Computed values

formula, symmetry, case, theory, remark, result
diamond (carbon), -, Sn substitutional next to a Sn substitutional, HSE06 hybrid DFT, Sn_C–Sn_C(-2) may not be converged, association energy for Sn_C^0 + Sn_C^0 + 2 e⁻ ⇌ (Sn_C-Sn_C)^-2 (positive if bound) -3.04 eV
Sr2SeF2, I4/mmm, -, r²SCAN shifted to the HSE06 gap, -, photon energy hν at the 1 per micron onset of direct absorption 4.25 eV; calculated onset–gap separation (E_onset − E_gap) 0.17 eV; photon energy hν at the 10 per micron onset of direct absorption 4.56 eV; absorption coefficient at 589 nm from direct transitions 0.00 per μm; η_max of an ideal 0.5 μm thick solar cell (direct transitions only) 0.0 %